First-principles data

(001) MgWO4 surface (space group P2/c, no. 13), O-terminated, with O beneath, from the bulk band edges by r²SCAN → E_vac − E_CBM 4.55 eV
CaLa2YRu (space group P4/mmm) by r²SCAN → 4d-projected electron count per Ru site in the occupied bands 7.5, occupied Ru 4d band centre relative to E_F -2.39 eV
Sr2AgO4 (space group I4/mmm, no. 139) by HSE06 → mean atomic volume 14.4 A^3/atom
LaAg2CuF8 (space group P-1, no. 2) by r2SCAN+U → magnetic moment 0.00 μ_B/atom
C8H8CuF6N4Sb (space group P-1, no. 2) by r2SCAN+rVV10 → effective hole mass along the crystallographic c axis 2.1 m0
Na4Ga3Ge (space group Pmm2, no. 25) by r²SCAN → DOS near E_F (about ±0.2 eV) 0.342 states/eV per atom
M-EuTaO4 by r²SCAN → E_hull 0.0 meV/atom, atomization energy per atom 6.84 eV atom⁻¹, ρ 8.64 g/cm^3, SOC-corrected formation energy -3.262 eV atom⁻¹
BaTeF6 (space group C2/m, no. 12) by r²SCAN → formation energy from the elements -2.87 eV atom⁻¹
Y2ScAlO6 (space group R-3, no. 148) by GGA-PBEsol → lowest zone-centre optic mode frequency (negative when imaginary) 118.8 cm⁻¹, average high-frequency dielectric constant 4.507, isotropic average of the lattice thermal conductivity tensor at 300 K 2.637 W/mK, 300 K lattice thermal conductivity (LTC) transverse to the c axis 2.854 W/mK, κ_L,c(300 K) 2.202 W/mK, average lattice thermal conductivity of the isotopically pure crystal at 300 K 2.637 W/mK
(0001) BaTiSi3O9 surface (space group P-6c2, no. 188), terminated by half a layer of BaTi, with 3 O beneath, from the bulk band edges by HSE06 → VBM depth below vacuum 4.70 eV
GeCPb6 (space group Cmm2, no. 35) by LAK (remark: doubtful: it includes the strain energy of another functional's geometry) → formation energy from the elements 0.40 eV atom⁻¹
(100) GaAlBAs3 surface (space group Imm2, no. 44), 5.6 Å thick film by vdW-DF3-opt2 → work function 5.19 eV
KUCuTe3 (space group Cmcm, no. 63) by LDA → magnetic moment 0.33 μ_B/atom
Pd2VTe6 (space group C2/m, no. 12) by r2SCAN+rVV10 → 4d-projected electron count per Pd site in the occupied bands 9.1, occupied Pd 4d band centre relative to E_F -3.90 eV, 3d-projected electron count per V site in the occupied bands 3.8, occupied V 3d band centre relative to E_F -1.48 eV, 5s-projected electron count per Te site in the occupied bands 1.9, occupied Te 5s band centre relative to E_F -11.45 eV
AgCd2InS4 (space group I-42m, no. 121), magnesium-on-indium substitution, at the allowed chemical potentials that minimize its formation energy by r2SCAN+rVV10 with HSE06 band edges → energy of formation for net charge +1 with the electron chemical potential at the VBM 1.78 eV, energy of formation for net charge 0 with the electron chemical potential at the VBM 1.40 eV, energy of formation for net charge -1 with the electron chemical potential at the VBM 1.50 eV
MgAlIn2 (space group I-4m2, no. 119), (001) in-plane biaxial strain of -1.5% by GGA-PBEsol → lowest zone-centre optic mode frequency (negative when imaginary) 81.60 cm⁻¹